Calculated properties

PBEsol with the coupling to phonons run on orthorhombic Nb2ZrSc3N6 [No. 63] finished: γ = 12.19 mJ/(mol K²)